Computed values

| formula | space group | functional | average interband contribution to Im(ε) in the 800–2500 nm range |
|---|---|---|---|
| Y8Ge3AsTe3 | R-3m, No. 166 | r2SCAN+rVV10 | 11 |
| TaWAl6 | P4/mmm, No. 123 | DFT-r2SCAN | 16 |
| Sc2Fe3Ru | P63/mmc, No. 194 | DFT-r2SCAN | 47 |
| ScTa2Ru3 | P4/mmm, No. 123 | DFT-r2SCAN | 34 |
| Ba5Ga3Al2Sn | P-6m2, No. 187 | DFT-r2SCAN | 20 |
| Ca3Ir8B6 | Fmmm | DFT-r2SCAN | 23 |
| UCoAs2 | P4/nmm, No. 129 | DFT-r2SCAN | 25 |
| Hf5AlPb2 | I4/mcm, No. 140 | DFT-r2SCAN | 35 |
| Ca2Mg3Ag | P63/mmc | DFT-r2SCAN | 35 |
| FePd4Au3 | P4/mmm, No. 123 | DFT-r2SCAN | 47 |
| LaNi3Si2 | P63/mmc, No. 194 | DFT-r2SCAN | 28 |
| W2NiIr | Pmmm, No. 47 | DFT-r2SCAN | 49 |
| IrPdPt2 | P4/mmm | DFT-r2SCAN | 81 |
| Ag8Zn3Ga2 | C2/m | DFT-r2SCAN | 53 |
| LaNi2Cu2 | I4/mmm, No. 139 | DFT-r2SCAN | 34 |
| Ta6RuRh5 | Immm, No. 71 | DFT-r2SCAN | 24 |
| Hf6CoAl2 | P-62m, No. 189 | DFT-r2SCAN | 28 |
| ScHf2ZrAs4 | P2/m, No. 10 | DFT-r2SCAN | 11 |
| Sc8CoZn3 | P63mc, No. 186 | DFT-r2SCAN | 30 |
| Zr3NiIrPdAl3 | P-6 | DFT-r2SCAN | 33 |
| PtAg3Au4 | Immm, No. 71 | DFT-r2SCAN | 31 |
| ZrIrAs | Imm2, No. 44 | DFT-r2SCAN | 26 |
| La2IrCu | P21/m, No. 11 | DFT-r2SCAN | 27 |
| SrMgSn3 | I-4m2, No. 119 | DFT-r2SCAN | 29 |
| YRh4Ge6 | I-42m, No. 121 | DFT-r2SCAN | 16 |
| Ca2Ga3Ge | Cm | DFT-r2SCAN | 30 |
| Ba2PdPt2 | Immm, No. 71 | DFT-r2SCAN | 26 |
| Y6BiP3S2 | C2/m | DFT-r2SCAN | 3.6 |
| Ti2NbAs2 | P4/mbm, No. 127 | DFT-r2SCAN | 41 |
| Hf2Co2PdAl5 | P4/mbm, No. 127 | DFT-r2SCAN | 43 |